1. InGaSe2 in Cc: r2SCAN unit cell volume (16 atoms) 439.7 Å³, volume per atom 27.48 Å³
2. intermetallic TaAu4 in I4/m, tetragonal: HSE06 unit cell volume 172.5 Å³, number of atoms in the cell 10, volume per atom 17.25 Å³